DFT results

Ba3ThSe7 (Imm2), evaluated at temperature T = 600 K by r²SCAN+rVV10 => grain-interior phonon thermal conductivity parallel to a at 100 nm grain size 0.79 W/(m K), intragranular κ$_{lat}$ along the b axis (grain size 100 nm) 0.68 W/(m K), c-axis lattice thermal conductivity of a single 100 nm grain 0.59 W/(m K)
ZnAl2O4 spinel (Fd-3m), F on O's site, in the growth that favours it most by r²SCAN with HSE06 band edges (remark: further charges may be stable) => midgap formation energy 0.26 eV
AgAu4In (C2/m) by r²SCAN => closest Ag–Au contact distance 2.92 Å, closest Au–In contact distance 2.92 Å
CoLiK$_{2}$F$_{6}$ (Immm) by r²SCAN+U => a-axis hole effective mass 11 mₑ
SnZr$_{5}$Sb$_{2}$ (I4/mcm) by r²SCAN => principal component of the electric field gradient at the tin site 14.4 ×10²¹ V/m², EFG asymmetry parameter η at the Sn site 0.00, principal component of the electric field gradient at the antimony site 13.2 ×10²¹ V/m², EFG asymmetry parameter η at the Sb site 0.68, unsigned quadrupole coupling constant (QCC) of Sb 173 MHz, highest NQR transition frequency for Sb 48.3 MHz
Bi3RuTi2O9 (P-3m1) by SevenNet-l3i5 (machine-learned potential) => softest optical mode frequency at q = 0 (negative if unstable) -202.4 cm-1
RuOsTe4 (P2/m) by r²SCAN => enthalpy of formation -0.3 eV atom⁻¹
Au$_{2}$BaSe$_{2}$ (I4$_{1}$/amd) by r²SCAN with spin–orbit coupling => σ/τ (undoped, 900 K) 0.00056 ×10¹⁸ per Ω m s